Calculated properties

Within r2SCAN, Ga3Pd2Y2 (space group C2/m) is found to have a volume of 18.9 Å³/atom.
Within PBEsol, S8Sn3Ti (space group R-3m) is found to have a volume of 22.2 Å³/atom.
zinc orthovanadate (space group R-3m) was studied in MACE-MPA-0 (machine-learned potential), where its volume equals 11.8 Å³/atom.
Ca4InN (space group Cmcm) was studied in r2SCAN+rVV10, where its volume equals 26.3 Å³/atom.
RaAc2ZnS5 (space group I4/mcm) was studied in r2SCAN+rVV10, where its volume equals 25.9 Å³/atom.
Within r2SCAN, GaInN2V4 (space group P-6m2) is found to have a volume of 12.7 Å³/atom.
MgZnGeO4 (space group Imma) was studied in vdW-DF-C09, where its volume equals 10.4 Å³/atom.
CdCl6Cs2Zn (space group Fm-3m) was studied in r2SCAN+rVV10, where its volume equals 26.4 Å³/atom.